Simulation summary

Crystal & Symmetry & Theory & Result \\
\hline
Zr3NiGe3 & C2/m & r2SCAN meta-GGA & unscreened plasma energy of free electrons 2.24 eV; least unscreened plasma energy over polarisations 2.01 eV; lowest plasmon 17.69 eV; sunlight absorbed by an opaque piece 47 %; daylight through a 10 nm film 26 %; width of hyperbolic range 0.00 eV \\
La2Au3In & Fmmm & r2SCAN meta-GGA & unscreened plasma energy of free electrons 3.82 eV; least unscreened plasma energy over polarisations 3.73 eV; lowest plasmon 11.58 eV; plasmonic quality −ε1/ε2 at 633 nm 0.45; sunlight absorbed by an opaque piece 39 %; daylight through a 10 nm film 37 % \\
BaNb4O5F & P4/mmm & r2SCAN meta-GGA & unscreened plasma energy of free electrons 3.02 eV; least unscreened plasma energy over polarisations 0.41 eV; lowest plasmon 2.50 eV; interband onset 0.65 eV; width of clear window above plasmon 0.00 eV; sunlight absorbed by an opaque piece 58 % \\
ordered Ba0.5Ca0.5Au & P4/mmm & r2SCAN meta-GGA & unscreened plasma energy of free electrons 4.83 eV; lowest plasmon 10.07 eV; plasmonic quality −ε1/ε2 at 633 nm 0.64; sunlight absorbed by an opaque piece 41 %; daylight through a 10 nm film 63 %; width of hyperbolic range 0.00 eV \\
Ti3NbPd & C2/m & r2SCAN meta-GGA & unscreened plasma energy of free electrons 3.31 eV; least unscreened plasma energy over polarisations 2.27 eV; lowest plasmon 11.41 eV; plasmonic quality −ε1/ε2 at 633 nm 0.25; sunlight absorbed by an opaque piece 37 %; daylight through a 10 nm film 25 % \\
La4GeSe2S & Imma & r²SCAN+rVV10 & unscreened plasma energy of free electrons 3.68 eV; least unscreened plasma energy over polarisations 3.62 eV; lowest plasmon 11.84 eV; sunlight absorbed by an opaque piece 61 %; daylight through a 10 nm film 56 %; width of hyperbolic range 0.00 eV \\
Ca3Pd9AuB2 & P-3m1 & r2SCAN meta-GGA & unscreened plasma energy of free electrons 3.57 eV; least unscreened plasma energy over polarisations 3.05 eV; plasmonic quality −ε1/ε2 at 633 nm 0.17; sunlight absorbed by an opaque piece 42 %; daylight through a 10 nm film 24 %; width of hyperbolic range 0.00 eV \\
Hf2CuGe4 & Cmcm & r2SCAN meta-GGA & unscreened plasma energy of free electrons 3.71 eV; least unscreened plasma energy over polarisations 2.34 eV; lowest plasmon 18.52 eV; sunlight absorbed by an opaque piece 41 %; daylight through a 10 nm film 19 %; width of hyperbolic range 0.00 eV \\
Ba2PtSn6 & P-3m1 & r2SCAN meta-GGA & unscreened plasma energy of free electrons 3.84 eV; least unscreened plasma energy over polarisations 3.46 eV; lowest plasmon 11.54 eV; plasmonic quality −ε1/ε2 at 633 nm 0.09; sunlight absorbed by an opaque piece 41 %; daylight through a 10 nm film 25 % \\
KPdBrF2 & Cmcm & r2SCAN meta-GGA & unscreened plasma energy of free electrons 3.87 eV; least unscreened plasma energy over polarisations 0.13 eV; lowest plasmon 3.55 eV; interband onset 0.70 eV; width of clear window above plasmon 2.10 eV; plasmonic quality −ε1/ε2 at 633 nm 1.7 \\
VW7 & R-3m & r2SCAN meta-GGA & unscreened plasma energy of free electrons 6.50 eV; lowest plasmon 10.44 eV; plasmonic quality −ε1/ε2 at 633 nm 0.03; sunlight absorbed by an opaque piece 38 %; daylight through a 10 nm film 19 %; width of hyperbolic range 0.00 eV \\
Y5SbTe4 & I4/mmm & r²SCAN+rVV10 & unscreened plasma energy of free electrons 3.82 eV; least unscreened plasma energy over polarisations 1.99 eV; lowest plasmon 15.79 eV; sunlight absorbed by an opaque piece 55 %; daylight through a 10 nm film 65 %; width of hyperbolic range 0.29 eV \\